BaCo2Sb2 in I4/mmm, on the lattice of BaRh2Sb2
functional: PBEsol+DMFT
electronic heat capacity coefficient γ: 31.115 mJ/(mol K²)

CoCuGe2La in I-4m2
functional: r2SCAN
energy above hull: 20 meV/atom
cohesive energy: 4.61 eV/atom
states at Fermi level: 0.33 per eV per atom
unenhanced Sommerfeld coefficient: 3.85 mJ/(mol K²)
density: 7.54 g/cm³

Sr2Pd4Zn3Ga in P-4m2
functional: r2SCAN
energy above hull: 26 meV/atom
cohesive energy: 3.35 eV/atom
states at Fermi level: 0.41 per eV per atom
unenhanced Sommerfeld coefficient: 9.7 mJ/(mol K²)
density: 7.32 g/cm³

As2HfTi2Zr in I4mm
functional: PBEsol+DMFT
electronic heat capacity coefficient γ: 8.352 mJ/(mol K²)

ordered Cd0.75Zn0.25O in P-43m
functional: r2SCAN
isochoric heat capacity (50 K): 12.8 J/(mol K)
isochoric heat capacity (100 K): 22.0 J/(mol K)
isochoric heat capacity (200 K): 35.4 J/(mol K)
isochoric heat capacity (298 K): 41.8 J/(mol K)
isochoric heat capacity (600 K): 47.6 J/(mol K)
isochoric heat capacity (1000 K): 49.0 J/(mol K)

AlCuTe4Zn2 in I-42m
functional: first-order quasi-harmonic phonons in HSE06 (with r2SCAN's k-mesh correction)
Reuss bulk modulus at 300 K by HSE06: 48.0 GPa
mean linear thermal expansion at 300 K by HSE06: 9.5 10⁻⁶/K
mean Grüneisen parameter at 300 K by HSE06: 1.01
heat capacity at constant pressure at 300 K by HSE06: 192.0 J/(mol K)
thermal pressure coefficient at 300 K by HSE06: 1.40 MPa/K
volume at 300 K with vibrations by HSE06: 28.61 Å³ per atom

Ti5Si2Sb in I4/mcm
functional: r2SCAN
energy above hull: 6 meV/atom
cohesive energy: 5.16 eV/atom
states at Fermi level: 0.84 per eV per atom
unenhanced Sommerfeld coefficient: 15.84 mJ/(mol K²)
density: 5.26 g/cm³
formation energy with spin-orbit coupling: -0.743 eV/atom

alpha-AuTi, -3% isotropic strain within the (110) plane
functional: PBEsol+DMFT
electronic heat capacity coefficient γ: 2.838 mJ/(mol K²)

S3Se3VW2 in Cm, -3% isotropic strain within the (100) plane
functional: PBEsol+DMFT
electronic heat capacity coefficient γ: 13.185 mJ/(mol K²)

perovskite CrMn2O6Sb
functional: r2SCAN+U
isochoric heat capacity (50 K): 25 J/(mol K)
isochoric heat capacity (100 K): 76 J/(mol K)
isochoric heat capacity (200 K): 151 J/(mol K)
isochoric heat capacity (298 K): 191 J/(mol K)
isochoric heat capacity (600 K): 232 J/(mol K)
isochoric heat capacity (1000 K): 243 J/(mol K)

olivine FeO4P
functional: r2SCAN+U
isochoric heat capacity (50 K): 9.6 J/(mol K)
isochoric heat capacity (100 K): 35.4 J/(mol K)
isochoric heat capacity (200 K): 74.4 J/(mol K)
isochoric heat capacity (298 K): 97.2 J/(mol K)
isochoric heat capacity (600 K): 129.6 J/(mol K)
isochoric heat capacity (1000 K): 141.6 J/(mol K)

Bi2InTi8 in C2/m
functional: r2SCAN
energy above hull: 36 meV/atom
cohesive energy: 4.21 eV/atom
states at Fermi level: 0.51 per eV per atom
unenhanced Sommerfeld coefficient: 13.3 mJ/(mol K²)
density: 7.26 g/cm³
formation energy with spin-orbit coupling: -0.151 eV/atom

CrS8Zr3 in R-3m
functional: r2SCAN+rVV10
isochoric heat capacity (50 K): 60 J/(mol K)
isochoric heat capacity (100 K): 149 J/(mol K)
isochoric heat capacity (200 K): 242 J/(mol K)
isochoric heat capacity (298 K): 271 J/(mol K)
isochoric heat capacity (600 K): 292 J/(mol K)
isochoric heat capacity (1000 K): 296 J/(mol K)

Zr2Ru6B in Fm-3m
functional: r2SCAN
energy above hull: 66 meV/atom
cohesive energy: 6.54 eV/atom
states at Fermi level: 0.98 per eV per atom
unenhanced Sommerfeld coefficient: 20.70 mJ/(mol K²)
density: 10.28 g/cm³

CoNiRu in C2/m
functional: PBEsol+DMFT
electronic heat capacity coefficient γ: 22.641 mJ/(mol K²)

Nb2WAl in P4/mmm
functional: PBEsol+DMFT
electronic heat capacity coefficient γ: 7.668 mJ/(mol K²)